First-principles data

compound & space group & case & functional & result \\
\hline
CoCuFe$_2$Pt$_4$ & P4mm & - & DFT-r2SCAN & copper 3d occupation number per atom 9.7; DOS-weighted average of E − E$_F$ over occupied Cu 3d states -2.41 eV \\
BiNaO$_6$Sr$_3$ & R-3c & - & DFT-r2SCAN & mean atoms-in-molecules (AIM) basin volume for Na 8.3 Å3; mean atoms-in-molecules (AIM) basin volume for Sr 17.1 Å3; mean atoms-in-molecules (AIM) basin volume for Bi 12.1 Å3; mean atoms-in-molecules (AIM) basin volume for O 16.1 Å3 \\
AlTa$_3$ & Cmcm & - & LDA (VWN) & density of states N(E) averaged over approximately E$_F$ ± 0.2 eV 0.530 states/eV per atom \\
I-42m Ag2BaGeS4(100) on Fd-3m Si(111) & - & - & r2SCAN+rVV10 & closest atomic contact across the interface 2.21 Å \\
Sr2N & R-3m & - & r2SCAN+rVV10 & G 11 GPa; Young's modulus 30 GPa \\
Al$_2$GaTi & I4/mmm & same cell size and shape as ZrGaAl$_2$ & r2SCAN-L & density of states N(E) averaged over approximately E$_F$ ± 0.2 eV 0.421 states/eV per atom; average Fermi velocity 5.098 10⁵ m/s \\
CGa$_2$Ta$_3$ & P4$_1$32 & - & DFT-r2SCAN & B$_0$ 220 GPa \\
Co$_2$NiPd$_6$ & Fmmm & - & PBEsol+DMFT & maximum PM-phase persistent d-shell moment 1.898 μB; maximum instantaneous local moment of a d shell 2.008 μB \\